Simulation summary

r²SCAN+rVV10 predicts that Ag2HfTe3 in P21/m has a Vzz at the Hf nucleus of 8.06 ×10²¹ V/m², a Hf quadrupolar asymmetry parameter ηQ of 0.86, a Hf quadrupolar coupling magnitude of 657 MHz and a Hf NQR frequency ν_NQR (highest line) of 130 MHz.

r²SCAN+rVV10 gives C24H26Cd2N4O10 in P-1 a Vzz at the Cd nucleus of 4.49 ×10²¹ V/m² and a Cd quadrupolar asymmetry parameter ηQ of 0.25.

DFT (r2SCAN) gives Ag2STe in P2_1 a Vzz at the Te nucleus of 75.5 ×10²¹ V/m², a Te quadrupolar asymmetry parameter ηQ of 0.32, a Vzz at the S nucleus of 16.2 ×10²¹ V/m², a S quadrupolar asymmetry parameter ηQ of 0.16, a S quadrupolar coupling magnitude of 27.2 MHz and a S NQR frequency ν_NQR (highest line) of 13.6 MHz.

DFT (r2SCAN) gives As2HfTe2Zr in Imm2 a Vzz at the Hf nucleus of -12.0 ×10²¹ V/m², a Hf quadrupolar asymmetry parameter ηQ of 0.92, a Hf quadrupolar coupling magnitude of 978 MHz, a Hf NQR frequency ν_NQR (highest line) of 190 MHz, a Vzz at the Zr nucleus of -4.66 ×10²¹ V/m² and a Zr quadrupolar asymmetry parameter ηQ of 0.89.

DFT (r2SCAN) predicts that Ag6LaY2 in P6/mmm has a Vzz at the Ag nucleus of 11.0 ×10²¹ V/m² and an Ag quadrupolar asymmetry parameter ηQ of 0.41.

r²SCAN+rVV10 gives C12H8Cl3NO2S in P-1 a Vzz at the N nucleus of -10.9 ×10²¹ V/m², a N quadrupolar asymmetry parameter ηQ of 0.30, a N quadrupolar coupling magnitude of 5.39 MHz, a N NQR frequency ν_NQR (highest line) of 4.45 MHz, a Vzz at the S nucleus of 3.48 ×10²¹ V/m² and a S quadrupolar asymmetry parameter ηQ of 0.37.

r²SCAN+rVV10 gives FI2Y in Immm a Vzz at the Y nucleus of -11.7 ×10²¹ V/m², an Y quadrupolar asymmetry parameter ηQ of 0.02, a Vzz at the I nucleus of -19.6 ×10²¹ V/m², an I quadrupolar asymmetry parameter ηQ of 0.11, an I quadrupolar coupling magnitude of 326 MHz and an I NQR frequency ν_NQR (highest line) of 97.7 MHz.

DFT (r2SCAN) gives AlSiZr4 in P4/mcc a Vzz at the Zr nucleus of 7.69 ×10²¹ V/m², a Zr quadrupolar asymmetry parameter ηQ of 0.19, a Zr quadrupolar coupling magnitude of 32.7 MHz, a Zr NQR frequency ν_NQR (highest line) of 9.75 MHz, a Vzz at the Al nucleus of 1.20 ×10²¹ V/m² and an Al quadrupolar asymmetry parameter ηQ of 0.00.

DFT (r2SCAN) predicts that 6H-perovskite Ba3Ir2MgO9 has a Vzz at the Mg nucleus of 0.23 ×10²¹ V/m², a Mg quadrupolar asymmetry parameter ηQ of 0.16, a Mg quadrupolar coupling magnitude of 1.09 MHz and a Mg NQR frequency ν_NQR (highest line) of 0.324 MHz.

DFT (r2SCAN) gives YPd7Cu5 in Imm2 a Vzz at the Y nucleus of 1.55 ×10²¹ V/m² and an Y quadrupolar asymmetry parameter ηQ of 0.16.

DFT (r2SCAN) gives Mn2Ni9Zr in P4/mmm a Vzz at the Zr nucleus of -0.21 ×10²¹ V/m², a Zr quadrupolar asymmetry parameter ηQ of 0.00, a Zr quadrupolar coupling magnitude of 0.893 MHz, a Zr NQR frequency ν_NQR (highest line) of 0.268 MHz, a Vzz at the Mn nucleus of -0.27 ×10²¹ V/m² and a Mn quadrupolar asymmetry parameter ηQ of 0.00.

DFT (r2SCAN) predicts that Li2AgTcF8 in Cmmm has a Vzz at the Tc nucleus of -6.74 ×10²¹ V/m², a Tc quadrupolar asymmetry parameter ηQ of 0.42, a Tc quadrupolar coupling magnitude of 21.0 MHz and a Tc NQR frequency ν_NQR (highest line) of 3.45 MHz.

DFT (r2SCAN) gives Ca2MgPd2 in C2/c a Vzz at the Ca nucleus of 2.34 ×10²¹ V/m², a Ca quadrupolar asymmetry parameter ηQ of 0.59, a Ca quadrupolar coupling magnitude of 2.31 MHz, a Ca NQR frequency ν_NQR (highest line) of 0.477 MHz, a Vzz at the Mg nucleus of -1.91 ×10²¹ V/m² and a Mg quadrupolar asymmetry parameter ηQ of 0.28.

DFT (r2SCAN) gives CCrInMn in P-3m1 a Vzz at the Cr nucleus of 1.46 ×10²¹ V/m², a Cr quadrupolar asymmetry parameter ηQ of 0.00, a Cr quadrupolar coupling magnitude of 5.29 MHz, a Cr NQR frequency ν_NQR (highest line) of 2.65 MHz, a Vzz at the Mn nucleus of -0.56 ×10²¹ V/m² and a Mn quadrupolar asymmetry parameter ηQ of 0.00.

DFT (r2SCAN) predicts that Lu2Hf2O7 in C2/m has a Vzz at the Lu nucleus of -16.7 ×10²¹ V/m², a Lu quadrupolar asymmetry parameter ηQ of 0.36, a Lu quadrupolar coupling magnitude of 1413 MHz, a Lu NQR frequency ν_NQR (highest line) of 299 MHz, a Vzz at the Hf nucleus of -12.5 ×10²¹ V/m² and a Hf quadrupolar asymmetry parameter ηQ of 0.40.

r²SCAN+rVV10 gives GaSe3SnTl in Cmcm a Vzz at the Sn nucleus of 3.61 ×10²¹ V/m².